First-principles data

crystal & space group & functional & result \\
\hline
BaFeCr2O8 & C2/m & r2SCAN+U & mean-field critical temperature 48 K; Curie–Weiss θ 47 K \\
Cs3AgCa2Cl9 & P-3m1 & DFT-r2SCAN & mean-field critical temperature 46 K; Curie–Weiss θ 46 K; spin wave (SW) bandwidth W$_{SW}$ 36 meV \\
PtSr$_2$SbO$_6$ & C2/m & DFT-r2SCAN & mean-field critical temperature 104 K; Curie–Weiss θ -98 K; spin wave (SW) bandwidth W$_{SW}$ 65 meV; spin-wave velocity v$_{sw}$ (maximum) 53 km s⁻¹ \\
HfCu$_2$RbCl$_8$ & P$\bar{1}$ & r2SCAN+U+rVV10 & mean-field critical temperature 287 K; Curie–Weiss θ 227 K; spin wave (SW) bandwidth W$_{SW}$ 563 meV; spin-wave velocity v$_{sw}$ (maximum) 30 km s⁻¹ \\
La3YCu2O8 & P4mm & DFT-r2SCAN & mean-field critical temperature 342 K; Curie–Weiss θ -326 K; spin wave (SW) bandwidth W$_{SW}$ 496 meV; spin-wave velocity v$_{sw}$ (maximum) 120 km s⁻¹ \\
VZn$_2$O$_4$ & Imma & r2SCAN+U & mean-field critical temperature 42 K; Curie–Weiss θ -44 K; spin wave (SW) bandwidth W$_{SW}$ 21 meV; spin-wave velocity v$_{sw}$ (maximum) 8.6 km s⁻¹ \\
V2SeS3 & C2/m & DFT-r2SCAN & mean-field critical temperature 610 K; Curie–Weiss θ 598 K; spin wave (SW) bandwidth W$_{SW}$ 467 meV \\